- Y5Te [P4/mmm]: r²SCAN unit-cell volume 185.8 Å³, number of formula units Z 1, volume per atom 30.97 Å³
- Pb2SeTe [P21/m]: rev-vdW-DF2 unit-cell volume 509.8 Å³, number of formula units Z 4
- NbW3Se8 [Pm]: rev-vdW-DF2 unit-cell volume (12 atoms) 253.1 Å³
- ZnLi [Pm-3m]: optB86b-vdW unit-cell volume (2 atoms) 28.93 Å³
- ScTiRu [P-62m]: r²SCAN unit-cell volume (Z = 3) 159.8 Å³
- NaCrSi2O6 [C2/c]: r2SCAN+U unit-cell volume (40 atoms) 420.4 Å³
- CsI2 [C2/m]: LDA unit-cell volume (Z = 4) 579.8 Å³, volume per atom 48.32 Å³
- Mn2TiO6 [P21]: r2SCAN+U unit-cell volume (Z = 2) 176.6 Å³
- Pt2SSe3 [P2/m]: r2SCAN+D3(BJ) unit-cell volume 247.0 Å³, number of formula units Z 2
- Mn5Fe2S8 [Cm]: r²SCAN unit-cell volume (30 atoms) 643.2 Å³
- Sc3As2Se [P-3m1]: GGA-PBEsol unit-cell volume 118.9 Å³, number of atoms in the cell 6
- SbTaP2I2 [P-6m2]: LDA unit-cell volume (6 atoms) 155.3 Å³
- NbV5 [P2/m]: PBEsol+SOC unit-cell volume (6 atoms) 82.45 Å³, volume per atom 13.74 Å³
- Co6BSn2 [P-62m]: PET-OMat-S (machine-learned potential) unit-cell volume (Z = 1) 113.1 Å³
- HfSSe [P-3m1]: LDA unit-cell volume (6 atoms) 131.8 Å³
- KPd5As3 [Cmcm]: r²SCAN unit-cell volume (Z = 4) 674.3 Å³